Simulation summary

Crystal  Space group  Case  Functional  r2SCAN plasma energy including any spin-orbit correction [eV]
Ga$_4$ZnTaHfSi  Pmm2, orthorhombic  spin-orbit: if heavy  the bands' velocities (r2SCAN, with PBEsol's spin-orbit correction)  3.32